DFT results

According to r2SCAN, Y<sub>2</sub>Co<sub>3</sub>Al<sub>9</sub> (Cmcm) has a C<sub>abs</sub>/V of a small sphere in water (400–700 nm) of 9.3 μm²/μm³ and a C<sub>abs</sub>/V of a small sphere in water (700–1350 nm) of 3.7 μm²/μm³.

At the r2SCAN level, ordered Cu<sub>3</sub>Ge<sub>0.5</sub>Si<sub>0.5</sub> (P4/mmm) shows a C<sub>abs</sub>/V of a small sphere in water (400–700 nm) of 27 μm²/μm³ and a C<sub>abs</sub>/V of a small sphere in water (700–1350 nm) of 2.1 μm²/μm³.

At the r2SCAN level, Mg<sub>7</sub>Ag (I4/mmm) shows a C<sub>abs</sub>/V of a small sphere in water (400–700 nm) of 5.2 μm²/μm³ and a C<sub>abs</sub>/V of a small sphere in water (700–1350 nm) of 1.2 μm²/μm³.

According to r2SCAN+rVV10, Sn<sub>2</sub>SbTe (R-3m) has a C<sub>abs</sub>/V of a small sphere in water (400–700 nm) of 7.9 μm²/μm³ and a C<sub>abs</sub>/V of a small sphere in water (700–1350 nm) of 2.5 μm²/μm³.

At the r2SCAN level, MgZr<sub>2</sub>N (R3m) shows a C<sub>abs</sub>/V of a small sphere in water (400–700 nm) of 19 μm²/μm³ and a C<sub>abs</sub>/V of a small sphere in water (700–1350 nm) of 5.9 μm²/μm³.

At the r2SCAN level, Hf3SnC (Cmcm) shows a C<sub>abs</sub>/V of a small sphere in water (400–700 nm) of 14 μm²/μm³ and a C<sub>abs</sub>/V of a small sphere in water (700–1350 nm) of 6.2 μm²/μm³.

According to r2SCAN, ordered Hf<sub>0.5</sub>Zr<sub>0.5</sub>Au<sub>3</sub> (Pmm2) has a C<sub>abs</sub>/V of a small sphere in water (400–700 nm) of 17 μm²/μm³ and a C<sub>abs</sub>/V of a small sphere in water (700–1350 nm) of 5.3 μm²/μm³.

According to r2SCAN, Sr<sub>3</sub>Ga<sub>2</sub> (C2/c) has a C<sub>abs</sub>/V of a small sphere in water (400–700 nm) of 30 μm²/μm³ and a C<sub>abs</sub>/V of a small sphere in water (700–1350 nm) of 6.2 μm²/μm³.

At the r2SCAN level, Fe<sub>3</sub>Ru (P4/mmm) shows a C<sub>abs</sub>/V of a small sphere in water (400–700 nm) of 11 μm²/μm³ and a C<sub>abs</sub>/V of a small sphere in water (700–1350 nm) of 4.1 μm²/μm³.

At the r2SCAN level, CaMg3Ga (P21/m) shows a C<sub>abs</sub>/V of a small sphere in water (400–700 nm) of 14 μm²/μm³ and a C<sub>abs</sub>/V of a small sphere in water (700–1350 nm) of 5.3 μm²/μm³.

According to r2SCAN, BaIr<sub>2</sub>Al<sub>2</sub> (P4/nmm) has a C<sub>abs</sub>/V of a small sphere in water (400–700 nm) of 14 μm²/μm³ and a C<sub>abs</sub>/V of a small sphere in water (700–1350 nm) of 5.3 μm²/μm³.

At the r2SCAN+rVV10 level, Ag2MgAsSe4 (I-4) shows a C<sub>abs</sub>/V of a small sphere in water (400–700 nm) of 9.3 μm²/μm³ and a C<sub>abs</sub>/V of a small sphere in water (700–1350 nm) of 4.2 μm²/μm³.